According to TASK, orthorhombic Au3RuF7 (space group Imm2, orthorhombic) (remark: another spin order may be lower) has a magnetic moment of 2.51 μB per formula unit.